Task: estimate the PBEsol result for the Mn-Fe-Pt compound Mn₂Fe₃Pt₃ (Pmm2, No. 25) (remark: doubtful).
Answer: conventional cell volume (Z = 1) 101.1 Å³ and volume per atom 12.64 Å³

Q: What does PBEsol give for the Cd-Pd-Al compound CdPdAl₂ (Fm3̄m, No. 225)?
A: The conventional cell volume (16 atoms) is 257.5 Å³.

Q: What does r²SCAN+rVV10 give for LuRhGe (Pnma)?
A: The conventional cell volume is 211.0 Å³ and the number of atoms in the cell is 12.

Q: What does r2SCAN give for gallium hafnium nitride (GaHf₂N₃) (P2₁/m, No. 11)?
A: The conventional cell volume (12 atoms) is 184.3 Å³.

Task: estimate the r²SCAN+D4 result for bismuth titanium oxide (Bi₁₂TiO₂₀) (I23, No. 197).
Answer: conventional cell volume (66 atoms) 1050 Å³ and volume per atom 15.91 Å³

Task: estimate the LDA result for barium iridium silver carbide (Ba₂IrAgC) (P4/mmm, No. 123).
Answer: conventional cell volume (5 atoms) 123.8 Å³

Task: estimate the PBE result for ordered Cd₀.₅Zn₀.₅Te (R3m, No. 160).
Answer: conventional cell volume (hexagonal axes) 394.4 Å³ and number of atoms in the cell 12

Q: What does SevenNet-l3i5 (machine-learned potential) give for lanthanum aluminum oxide (La₃AlO₆) (R32, No. 155)?
A: The conventional cell volume (hexagonal axes) is 938.7 Å³ and the number of formula units Z is 6.

Task: estimate the PBE result for silver arsenide (AgAs₂) (Pnnm, No. 58).
Answer: conventional cell volume (Z = 2) 138.5 Å³

Task: estimate the GFN1-xTB (tight binding) result for CGeSi₁₀ (Cm, No. 8).
Answer: conventional cell volume (24 atoms) 484.4 Å³ and volume per atom 20.18 Å³

Task: estimate the EAM (force field) result for the Co-Pd-Ni compound CoPdNi (I4mm, No. 107).
Answer: conventional cell volume (Z = 2) 74.83 Å³ and volume per atom 12.47 Å³

Q: What does r2SCAN give for Mn2Ga3 (P4/m)?
A: The conventional cell volume is 144.6 Å³ and the number of formula units Z is 2.

Q: What does PET-MAD-S 1.6 (machine-learned potential) give for defect chalcopyrite ZnGa₂S₄?
A: The conventional cell volume (Z = 2) is 293.4 Å³ and the volume per atom is 20.96 Å³.

Task: estimate the optB88-vdW result for iridium nickel germanide (IrNiGe₄) (P4/mmm, No. 123).
Answer: conventional cell volume 103.4 Å³ and number of atoms in the cell 6

Q: What does PET-OMAD-S (machine-learned potential) give for rubidium cadmium aluminum bromide (RbCdAlBr₆) (P312, No. 149)?
A: The conventional cell volume is 306.4 Å³ and the number of atoms in the cell is 9.

Task: estimate the PBEsol result for zirconium nickel silicide (ZrNiSi₂) (P4/nmm, No. 129).
Answer: conventional cell volume (8 atoms) 118.7 Å³

Task: estimate the r²SCAN+rVV10 result for cesium zinc iodide (CsZnI₃) (Cmc2₁, No. 36).
Answer: conventional cell volume 834.4 Å³ and number of formula units Z 4

Task: estimate the r2SCAN result for BiTh2SbN2 (Pccm).
Answer: conventional cell volume 290.9 Å³, number of formula units Z 2 and volume per atom 24.24 Å³

Task: estimate the MACE-MPA-0 (machine-learned potential) result for the Ni-Al compound NiAl₂ (P3̄m1, No. 164).
Answer: conventional cell volume 41.48 Å³, number of atoms in the cell 3 and volume per atom 13.83 Å³

Task: estimate the r2SCAN result for Ti₅TaAlSnO (Pmn2₁, No. 31).
Answer: conventional cell volume 282.6 Å³, number of atoms in the cell 18 and volume per atom 15.70 Å³

Task: estimate the PBEsol result for ordered Mg₀.₂₅Cd₀.₇₅O (Pm, No. 6).
Answer: conventional cell volume (16 atoms) 241.5 Å³ and volume per atom 15.09 Å³

Q: What does r2SCAN give for ordered In₀.₂Ga₀.₄Al₀.₄Sb (R3m, No. 160)?
A: The conventional cell volume (hexagonal axes) is 909.9 Å³ and the number of atoms in the cell is 30.

Task: estimate the MACE-MPA-0 (machine-learned potential) result for the Ta-Nb-Mo-Co compound Ta₂NbMoCo₁₂ (Imm2, No. 44).
Answer: conventional cell volume 385.6 Å³ and number of formula units Z 2

Task: estimate the r2SCAN result for KLiS₂O₇ (P1̄, No. 2).
Answer: conventional cell volume (Z = 2) 286.2 Å³